PBEsol predicts that PbSnSTe [P21/m] has a volume of the conventional unit cell of 224.4 Å³ and a number of atoms in the cell of 8.

Stillinger-Weber (force field) gives ZnCd5S6 [P31m] a volume of the conventional unit cell of 287.3 Å³ and a number of formula units Z of 1.

LAK gives cubic Be₄SeS₃ [P4̄3m] a volume of the conventional unit cell of 122.7 Å³ and a number of formula units Z of 1.

rSCAN predicts that BeO [F-43m] has a conventional cell volume of 54.46 Å³ and a number of atoms in the cell of 8.

r²SCAN+rVV10 predicts that tetragonal TiNbAl₂ [P4/mmm] has a unit cell volume (4 atoms) of 65.11 Å³.

SevenNet-0 (machine-learned potential) gives LiFeSSe [P3m1] a unit cell volume of 84.73 Å³ and a number of atoms in the cell of 4.

r2SCAN predicts that orthorhombic In₄P₃As [Pmm2] has a unit cell volume of 211.1 Å³ and a number of formula units Z of 1.

HSE06 gives tetragonal Ta₈AlGaGe₂ [P422] a conventional cell volume of 201.3 Å³, a number of atoms in the cell of 12 and a volume per atom of 16.78 Å³.

r2SCAN predicts that tetragonal BaAg₂SiS₄ [I4̄2m] has a cell volume V of 369.0 Å³ and a number of atoms in the cell of 16.

PBEsol predicts that LiMgN [Pnma] has a unit-cell volume (Z = 4) of 124.2 Å³.

r²SCAN+rVV10 gives KLi2BaBi2Te2 [P4mm] a conventional cell volume of 257.0 Å³, a number of formula units Z of 1 and a volume per atom of 32.12 Å³.

PBE predicts that tetragonal La₂NiMnO₆ [I4/m] has a unit-cell volume (Z = 2) of 234.4 Å³.